Calculated properties

Within GGA-PBE, α-CaF2 is found to have a lowest optical phonon at the zone centre (negative if imaginary) of 258.9 cm⁻¹.
4H-Ge (P63/mmc, No. 194) (+3.6% shear strain between [1-100] and [11-20]) was studied in Tersoff (force field), where its lowest optical phonon at the zone centre (negative if imaginary) equals 74.21 cm⁻¹.
MgSnN2 (P3m1, No. 156) was studied in PW91, where its lowest optical phonon at the zone centre (negative if imaginary) equals 129.8 cm⁻¹.
AlB2N3 (I-4m2, No. 119) was studied in GGA-PBEsol, where its lowest optical phonon at the zone centre (negative if imaginary) equals 330.2 cm⁻¹, its mean lattice thermal conductivity at 300 K equals 190.0 W/(m K), its lattice thermal conductivity across the c axis at 300 K equals 219.8 W/(m K) and its mean lattice thermal conductivity at 300 K with a single isotope of each element equals 202.8 W/(m K).